Calculated properties

We ran DFT (HSE06) on wolframite NiWO4 and found that its band gap of the HSE06 run from which G0W0 starts is 3.98 eV.
We ran DFT (HSE06) on rhombohedral LaCuO3 and found that its band gap of the HSE06 run from which G0W0 starts is 1.79 eV.